Simulation summary

Calculations on Sr2Fe2O5 (I4/mmm, No. 139) with r2SCAN+U yield a cell volume V (18 atoms) of 349.9 Å³.
Calculations on HfSi2 (P6422, No. 181) with r2SCAN yield a unit cell volume of 144.1 Å³ and a number of atoms in the cell of 9.
Calculations on NaZnAs (P63/mmc, No. 194) with r2SCAN+rVV10 yield a conventional cell volume (6 atoms) of 127.3 Å³.
With r2SCAN+rVV10, we obtain for CoBrCl (P2221, No. 17) a unit cell volume of 153.5 Å³, a number of formula units Z of 2 and a volume per atom of 25.59 Å³.